{"compound": "Ta3V8Ir", "space_group": "R3m", "method": "r2SCAN", "states at the Fermi level [per eV per atom]": 0.70}
{"compound": "K2Pb2O3", "space_group": "I213", "method": "r2SCAN", "energy above hull [meV/atom]": 0.0, "cohesive energy [eV/atom]": 3.69, "density [g/cm³]": 5.95, "formation energy with spin-orbit coupling [eV/atom]": -1.364, "experiment": "density = 5.98 g/cm³ (cubic)"}
{"compound": "WAgGa", "space_group": "P4/nmm", "method": "HSE06", "density of states within about 0.2 eV of the Fermi level [states/eV per atom]": 0.249}
{"compound": "ordered Ba1.5Sr0.5Pt", "space_group": "C2/m", "method": "r²SCAN+rVV10", "resistivity times mean free path along worst axis [×10⁻¹⁶ Ω m²]": 53.6}
{"compound": "Ba2MgIn2Sb4", "space_group": "C2/m", "method": "r²SCAN+rVV10", "mean Bader basin volume (Ba) [Å³]": 28.7, "mean Bader basin volume (Mg) [Å³]": 8.6, "mean Bader basin volume (In) [Å³]": 24.3, "mean Bader basin volume (Sb) [Å³]": 42.4}
{"compound": "La2Au2Si3", "space_group": "Cmcm", "method": "r2SCAN", "energy of formation [eV per atom]": -0.76}
{"compound": "Ag2GeTe3", "space_group": "Cmc21", "method": "MACE-MPA-0 (machine-learned potential)", "volume [Å³ per atom]": 32.4}
{"compound": "SrCa3Ir2Ag2N2", "space_group": "Fmmm", "method": "SevenNet-0 (machine-learned potential)", "volume [Å³ per atom]": 21.0}
{"compound": "LaIrZnGe2", "space_group": "I-4m2", "method": "r2SCAN", "field gradient Vzz (La) [×10²¹ V/m²]": -1.96, "field gradient's asymmetry (La)": 0.00, "quadrupole coupling size (La) [MHz]": 9.74, "highest NQR line (La) [MHz]": 2.09, "field gradient Vzz (Zn) [×10²¹ V/m²]": 0.28, "field gradient's asymmetry (Zn)": 0.00}
{"compound": "MgHfF6", "space_group": "R-3", "method": "HSE06", "volume [Å³ per atom]": 15.9}
{"compound": "YCrF6", "space_group": "Fm-3m", "method": "r²SCAN+U", "field gradient Vzz (Y) [×10²¹ V/m²]": 0.00, "field gradient Vzz (Cr) [×10²¹ V/m²]": 0.00, "field gradient Vzz (F) [×10²¹ V/m²]": 9.55, "field gradient's asymmetry (F)": 0.00}
{"compound": "V2Fe", "space_group": "P-3m1", "method": "r2SCAN", "log moment slope with log volume": 3.39, "hydrostatic bulk modulus [GPa]": 116}
{"compound": "Mg6Rh5Pd", "space_group": "Cmmm", "method": "r2SCAN", "unscreened plasma energy of free electrons [eV]": 6.10, "least unscreened plasma energy over polarisations [eV]": 5.94, "lowest plasmon [eV]": 15.15, "plasmonic quality −ε1/ε2 at 633 nm": 0.40, "sunlight absorbed by an opaque piece [%]": 33, "daylight through a 10 nm film [%]": 32}
{"compound": "MgO", "system": "Cd–vacancy pair moving on the Mg sublattice, q=-2", "method": "RPA+ on HSE06's orbitals", "remark": "this method missed its lab check", "migration barrier (in all three dimensions) [eV]": 2.06}
{"compound": "PdO2", "space_group": "R-3m", "method": "r²SCAN+rVV10", "mean on site force constant (Pd) [N/m]": 597, "mean on site force constant (O) [N/m]": 250}
{"compound": "YAg2Sn", "space_group": "Pmmn", "method": "r2SCAN", "reflectance (450 nm) [%]": 51, "reflectance (550 nm) [%]": 54, "reflectance (633 nm) [%]": 55, "reflectance (650 nm) [%]": 55}
{"compound": "Ba3Ca2Si2N6", "space_group": "C2/c", "system": "N vacancy defect (VN), Wyckoff position 8f (0.06, 0.45, 0.37)", "method": "r²SCAN with HSE06 band edges", "zero phonon line (electron capture at charge +2) [eV]": 1.72, "relaxation energy (electron capture at charge +2) [eV]": 0.68, "mean phonon energy (electron capture at charge +2) [meV]": 54, "lower bound on the Huang Rhys factor (electron capture at charge +2)": 12.6, "classical barrier to nonradiative capture (electron capture at charge +2) [eV]": 0.40, "emission peak if radiative (electron capture at charge +2) [eV]": 1.04}
{"compound": "Y3RhIr2Zn2Sn", "space_group": "Amm2", "method": "r2SCAN", "resistivity times mean free path along worst axis [×10⁻¹⁶ Ω m²]": 24.4}
{"compound": "Tl3OsBr7", "space_group": "P1", "method": "r²SCAN+rVV10", "electron mass (at 10° from a) [m_e]": 1.5, "electron mass (at 4° from [01−1]) [m_e]": 8.1, "electron mass (at 14° from [1−1−1]) [m_e]": 13}
{"compound": "single-layer MoSe2 in contact with Au (110)", "method": "r²SCAN+rVV10", "unrelaxed work of separation [J/m²]": 0.819, "spacing [Å]": 2.558, "work function of the contact [eV]": 5.013, "change of vacuum level on adding the sheet [eV]": -0.636}
{"compound": "LaPtSb", "space_group": "P63mc", "method": "r²SCAN+rVV10", "field gradient Vzz (La) [×10²¹ V/m²]": -0.43, "field gradient's asymmetry (La)": 0.00, "quadrupole coupling size (La) [MHz]": 2.16, "highest NQR line (La) [MHz]": 0.462, "field gradient Vzz (Sb) [×10²¹ V/m²]": -11.5, "field gradient's asymmetry (Sb)": 0.00}
{"compound": "C4H6AgN3", "space_group": "I-42d", "system": "Si on the N site (SiN), reduced coordinates (0.12, 0.72, 0.23), position 16e", "method": "r²SCAN+rVV10 with HSE06 band edges", "zero phonon line (electron capture at charge 0) [eV]": 2.28, "relaxation energy (electron capture at charge 0) [eV]": 0.43, "mean phonon energy (electron capture at charge 0) [meV]": 89, "emission peak if radiative (electron capture at charge 0) [eV]": 1.85, "emission width at 300 K (electron capture at charge 0) [eV]": 0.48}
{"compound": "ZnTe", "space_group": "P63/mmc", "method": "r2SCAN", "lattice constant a [Å]": 4.064, "lattice constant c [Å]": 6.631, "density [g/cm³]": 6.757, "mean distance to the nearest neighbour [Å]": 2.873, "mean distance from Zn to its 6 nearest neighbours [Å]": 2.873, "experiment": "ZnTe (F-43m): density = 5.7 g/cm³ (300 K)"}
{"compound": "CaSc2AlO", "space_group": "P4/mmm", "method": "r2SCAN", "states at the Fermi level [per eV per atom]": 0.49}